First-principles data

PBEsol gives tetragonal FeCoNi2 [P4/mmm] an elastic constant C12 of 207.6 GPa, an elastic constant C13 of 171.0 GPa, an elastic constant C33 of 348.3 GPa, an elastic constant C44 of 158.1 GPa, a largest spin moment on one atom of 2.715 μB and a Poisson's ratio (Hill average) of 0.285.